phonons at Γ and the response to a field (r2SCAN+rVV10) gives BaMgBiCl [P4/nmm] (temperature: 300, bands: hse06, carriers: electrons, doping: 19) a static relative permittivity supplied to AMSET of 14.0 and an effective polar optical phonon energy of 19 meV.